Calculated properties

1. P-3m1 BaMg2As2(10-11) on Cmc21 Gd3GaO6(110): r2SCAN+rVV10 work per unit area to separate the interface into two free surfaces 0.96 J/m2, minimum interfacial distance 1.99 Å, interface dipole potential step ΔV 0.84 eV
2. Mg2C3 (magnesium sesquicarbide) (Pnnm), (100) surface, 7.9-Å-thick slab: r2SCAN meta-GGA surface ionisation energy 4.6 eV
3. ditungsten boride (101)/Cu2HgSiTe4(110) interface: r2SCAN+rVV10 (remark: this method failed a lab check: work of separation) work per unit area to separate the interface into two free surfaces 2.65 J/m2
4. PmPr2Cs3S6 (C2/m), Zr replacing Pr (Zr_Pr): r2SCAN+rVV10 with HSE06 band edges (remark: further charges may be stable; 4f levels left out) (1+/0) charge transition level above the VBM 2.64 eV, (1+/0) charge transition level below the CBM 0.36 eV